DFT results

Crystal; Space group; Theory; Mean Bader basin volume (C) [Å³]; Mean Bader basin volume (H) [Å³]; Mean Bader basin volume (N) [Å³]
C12H10N2; Pc; r2SCAN+rVV10; 10.4; 6.5; 17.2